Task: estimate the r2SCAN result for the (001) surface of NbInSi [P4/nmm].
Answer: electron work function 3.62 eV

Task: estimate the r2SCAN result for AlMo4TiC2 [P-6m2] (at the lattice parameters of TiNb4AlC2).
Answer: mean nearest-neighbour (NN) spacing 2.357 Å and mean Mo-site bond distance (CN = 3) 2.149 Å

Task: estimate the r²SCAN with HSE06 band edges result for strontium substituting for cesium (SrCs) in ZnCs3H5 [I4/mcm] (8h position, fractional coordinates 0.18, 0.68, 0, at the chemical potentials of the compound's decomposition products).
Answer: charge-state +1 formation energy (EF at the VB maximum) -1.62 eV, charge-state 0 formation energy (EF at the VB maximum) 1.98 eV and charge-state -1 formation energy (EF at the VB maximum) 5.71 eV

Q: What does r2SCAN give for AmBa2K3O6 [C2/m]?
A: The local magnetic moment on Am is 4.08 μ_B.

Task: estimate the HISS result for RuGe [P6/mmm].
Answer: lowest optical-branch frequency at the BZ center (negative for an imaginary mode) -164.3 cm-1

Task: estimate the HSE06 with spin-orbit coupling where it matters, over all directions result for orthorhombic zinc germanium dinitride [Pna21].
Answer: effective mass of electrons 0.23 m0

Task: estimate the r2SCAN result for LaSO4Br [C2/m].
Answer: S quadrupolar coupling constant CQ (absolute value) 3.23 MHz, highest pure quadrupole resonance frequency of sulfur 1.83 MHz, EFG Vzz (Br) 8.73 ×10²¹ V/m², EFG asymmetry parameter η at the Br site 0.10, Br quadrupolar coupling constant CQ (absolute value) 65.1 MHz and highest pure quadrupole resonance frequency of bromine 32.6 MHz

Q: What does r2SCAN give for Sr2MgGe2O7 [P-421m]?
A: The electronic contribution to the dielectric constant is 2.91, the ionic permittivity is 5.87, the index of refraction (n) is 1.70, the n_max − n_min is 0.027, the normal-incidence reflectivity from ε∞ is 0.068 and the electronic polarizability volume is 16.5 Å³ per formula unit.

Task: estimate the SevenNet-l3i5 (machine-learned potential) result for Rb2CsTeF [P4/mmm].
Answer: E_f -1.67 eV atom⁻¹

Q: What does r2SCAN give for YNbO4 [P2/c]?
A: The lowest optical-branch frequency at the BZ center (negative for an imaginary mode) is 138.3 cm-1, the mean κ_lat (T = 300 K) is 6.639 W/(m K) and the isotropic average of the lattice thermal conductivity tensor at 300 K in the absence of isotopic disorder is 6.641 W/(m K).

Q: What does mBEEF give for Be4MgSe4Te [Imm2]?
A: The mean atomic volume is 19.8 Å³/atom.

Task: estimate the r²SCAN with HSE06 band edges result for an oxygen-on-germanium antisite (OGe) in cubic antiperovskite Ca3GeO (Δμ at the growth limit of lowest defect ΔHf) (remark: further charges may be stable).
Answer: charge-state +2 formation energy (EF at the VB maximum) 3.29 eV, charge-state +1 formation energy (EF at the VB maximum) 2.79 eV and charge-state 0 formation energy (EF at the VB maximum) 3.03 eV

Task: estimate the r²SCAN+rVV10 result for TaInF8 [P-1].
Answer: crystal density 4.63 g cm⁻³, signed distance to the hull of all other phases (positive above) 19 meV/atom and E_coh 5.02 eV atom⁻¹

Q: What does r²SCAN+rVV10 give for I-4 Ni3P(110) on R-3m Sb(0001)?
A: The interfacial work of separation is 1.21 J m-2, the shortest interfacial contact distance is 2.49 Å and the work function difference (Ni3P minus Sb) is 0.625 eV.

Q: What does r²SCAN+rVV10 give for the 119Sn Mössbauer parameters of SnCaKCl5 [C2/c]?
A: The δ(Sn) relative to CaSnO3 or SnO2 is 4.05 mm/s, the Sn quadrupole splitting is 0.63 mm/s, the EFG Vzz (Sn) is -6.84 ×10²¹ V/m² and the EFG asymmetry parameter η at the Sn site is 0.87.

Experimentally, bulk CaAlSiN3 (Cmc21) has an optical gap of 5.3 eV (powder, absorption edge, approximate, diffuse reflection).
Task: estimate the N12-SX result for the (100) surface of CaAlSiN3 [P21] (9.8 Å film).
Answer: computed E_gap 3.19 eV